Computed values

[r2SCAN with HSE06 band edges] tetragonal InGaN2 (I-42d), Ce_{In} center, in equilibrium with the phases into which the crystal would decompose (remark: further charges may be stable): charge-state +1 formation energy (EF at the VB maximum) = -0.37 eV, charge-state 0 formation energy (EF at the VB maximum) = 0.92 eV